{"formula": "Al5InGa2N6As2", "sg": "Imm2", "xc": "GGA-PBEsol", "volume of the conventional unit cell [Å³]": 441.4, "number of atoms in the cell": 32, "volume per atom [Å³]": 13.79}
{"formula": "Mg2BeCd3Te6", "sg": "P3m1", "xc": "r²SCAN", "cell volume V [Å³]": 392.4, "number of atoms in the cell": 12, "volume per atom [Å³]": 32.70}
{"formula": "MnGeO4", "sg": "Cmmm", "xc": "PET-OMat-S (machine-learned potential)", "remark": "not the ground state", "conventional cell volume [Å³]": 116.6, "number of atoms in the cell": 12}
{"formula": "H4BN", "sg": "Amm2", "xc": "r2SCAN+rVV10", "cell volume V [Å³]": 96.24, "number of atoms in the cell": 12}
{"formula": "Zr2InC MAX phase", "xc": "r2SCAN+D3", "conventional cell volume (Z = 2) [Å³]": 145.2}
{"formula": "Mg3Au", "sg": "P63/mmc", "xc": "GGA-PBE", "unit-cell volume (Z = 2) [Å³]": 163.7}
{"formula": "GdNiGe3", "sg": "Cmmm", "xc": "r²SCAN", "unit cell volume (Z = 4) [Å³]": 361.4}
{"formula": "Bi16TiSn15O56", "sg": "P-1", "xc": "r²SCAN", "volume of the unit cell (Z = 1) [Å³]": 1212, "volume per atom [Å³]": 13.77}
{"formula": "Mn2AlSi", "sg": "Immm", "xc": "GGA-PBEsol", "unit cell volume [Å³]": 94.85, "number of atoms in the cell": 8, "volume per atom [Å³]": 11.86}
{"formula": "Mn3RhPt4", "sg": "I4/mmm", "xc": "r²SCAN", "volume of the unit cell (Z = 2) [Å³]": 234.1, "volume per atom [Å³]": 14.63}
{"formula": "SnWO5", "sg": "I4mm", "xc": "MACE-MPA-0 (machine-learned potential)", "unit cell volume (Z = 2) [Å³]": 271.3}
{"formula": "NbI5 (niobium pentaiodide)", "sg": "P-1", "xc": "HSE", "cell volume (Z = 2) [Å³]": 550.1}